1. triclinic Cu3MnV4O14 in No. 1: r2SCAN+U asymptotic Curie temperature -26 K
2. rhombohedral Na3Tl3MnBr8 in No. 166: r2SCAN+U+rVV10 asymptotic Curie temperature -2.5 K
3. MgNiGa4O8 in R3m: r2SCAN+U asymptotic Curie temperature -32 K
4. β-CrAsO4: r2SCAN+U asymptotic Curie temperature 11 K
5. tetragonal CoFeCrO4 in No. 91: DFT-r2SCAN asymptotic Curie temperature -476 K
6. MgV2O5 in Cmcm: r2SCAN+U asymptotic Curie temperature -1.8 K
7. orthorhombic NiV2S5 in No. 63: DFT-r2SCAN asymptotic Curie temperature 9.3 K
8. Sr3RhO6 in R-3: DFT-r2SCAN asymptotic Curie temperature -49 K
9. rhombohedral In6IrO12 in No. 148: DFT-r2SCAN asymptotic Curie temperature -30 K
10. hexagonal Mn5Si3 in P63/mcm: DFT-r2SCAN asymptotic Curie temperature 1120 K [lab value: Curie-Weiss temperature -9.1 K (hexagonal)]
11. monoclinic SrTi3(BO3)4 in No. 5: r2SCAN+U asymptotic Curie temperature -4.5 K
12. Ba4AcIr3O12 in C2/m: DFT-r2SCAN asymptotic Curie temperature -27 K